Crystal, Symmetry, Functional, Hole mass mh along the layers [m0], Valence-band density-of-states effective mass [m0], Nv at 300 K [per cm³], Splitting between the top valence band and the next same-spin band [eV], Energy separation between the spin-up and spin-down valence-band maxima [eV]
monoclinic CrCl3, "C2/m, No. 12", r²SCAN+U+rVV10, 3.3, 2.8, 1.2e+20, 0.07, 0.47
EuSnI4, P2/m, r²SCAN+rVV10, 18, 16, 1.6e+21, 0.00, 1.90